Simulation summary

Crystal	Symmetry	Functional	Result
LaYIn2	P4/mmm	r²SCAN	electrons per atom (filled shells, La 5d) 2.3; band centre from the Fermi level (filled shells, La 5d) -1.93 eV; electrons per atom (filled shells, La 4f) 0.1; band centre from the Fermi level (filled shells, La 4f) -1.21 eV; electrons per atom (filled shells, Y 4d) 2.0; band centre from the Fermi level (filled shells, Y 4d) -1.84 eV
MgRh2Zn2Ga2	R-3m	r²SCAN	electrons per atom (filled shells, Rh 4d) 8.7; band centre from the Fermi level (filled shells, Rh 4d) -2.81 eV; electrons per atom (filled shells, Zn 3d) 10; band centre from the Fermi level (filled shells, Zn 3d) -7.58 eV; electrons per atom (filled shells, Ga 4s) 1.3; band centre from the Fermi level (filled shells, Ga 4s) -7.25 eV
Ti2CrGe2	P4/mbm	r²SCAN	electrons per atom (filled shells, Ti 3d) 3.0; band centre from the Fermi level (filled shells, Ti 3d) -1.81 eV; electrons per atom (filled shells, Cr 3d) 5.1; band centre from the Fermi level (filled shells, Cr 3d) -1.85 eV; electrons per atom (filled shells, Ge 4s) 1.3; band centre from the Fermi level (filled shells, Ge 4s) -9.53 eV
TaNb2AlB8	P6/mmm	r²SCAN	electrons per atom (filled shells, Ta 5d) 3.9; band centre from the Fermi level (filled shells, Ta 5d) -5.06 eV; electrons per atom (filled shells, Nb 4d) 4.1; band centre from the Fermi level (filled shells, Nb 4d) -4.19 eV; electrons per atom (filled shells, Al 3p) 1.4; band centre from the Fermi level (filled shells, Al 3p) -8.72 eV
Ti4NbS8	R-3m	r²SCAN	electrons per atom (filled shells, Ti 3d) 2.8; band centre from the Fermi level (filled shells, Ti 3d) -3.44 eV; electrons per atom (filled shells, Nb 4d) 4.1; electrons per atom (filled shells, S 3p) 4.6; band centre from the Fermi level (filled shells, S 3p) -4.26 eV
Li3PtIn3O8	R-3m	r²SCAN	electrons per atom (filled shells, O 2p) 5.0; band centre from the valence band top (filled shells, O 2p) -2.72 eV
Sc3Zr2In4	C2/m	r²SCAN	electrons per atom (filled shells, Sc 3d) 1.8; band centre from the Fermi level (filled shells, Sc 3d) -1.41 eV; electrons per atom (filled shells, Zr 4d) 3.1; band centre from the Fermi level (filled shells, Zr 4d) -1.59 eV; electrons per atom (filled shells, In 5s) 1.1; band centre from the Fermi level (filled shells, In 5s) -6.00 eV
WNiIr	Imm2	r²SCAN	electrons per atom (filled shells, W 5d) 4.9; band centre from the Fermi level (filled shells, W 5d) -3.33 eV; electrons per atom (filled shells, Ni 3d) 8.8; band centre from the Fermi level (filled shells, Ni 3d) -1.90 eV; electrons per atom (filled shells, Ir 5d) 7.9; band centre from the Fermi level (filled shells, Ir 5d) -3.65 eV